formula; symmetry; case; functional; mean-field Néel temperature by the fit to orders [K]; Curie-Weiss temperature by the fit to orders [K]; magnon bandwidth by the fit to orders [meV]; magnon speed by the fit to orders [km/s]
BeMn8SiB10O24Te2; P-4, tetragonal; transition: Néel; r2SCAN+U fit to orders; 62; -107; 8; 1.8